Simulation summary

| crystal | space group | theory | result |
|---|---|---|---|
| BaTiO2S | P4/mmm, #123 | GGA-PBEsol | cell volume (5 atoms) 79.42 Å³ |
| Cs2Rb7I9 | Amm2, #38 | r²SCAN | cell volume (Z = 2) 2090 Å³ |
| SnWO5 | Pmc2_1, #26 | PET-OMat-S (machine-learned potential) | cell volume (Z = 2) 244.9 Å³ |
| A-site-ordered spinel CuInCr4S8 | - | r²SCAN | cell volume (56 atoms) 1023 Å³ |
| SrPtMg2Si | I4mm, #107 | optB88-vdW | cell volume 221.6 Å³; number of formula units Z 2 |
| wurtzite AlP | P63mc | PET-OMat-S (machine-learned potential) | cell volume (Z = 2) 83.54 Å³ |
| In4Al2P5As | Pm, #6 | PET-OMat-S+D3(BJ) (machine-learned potential) | cell volume 288.3 Å³; number of formula units Z 1 |
| Hf3CuO | Cmcm, #63 | r²SCAN | cell volume (Z = 4) 315.0 Å³ |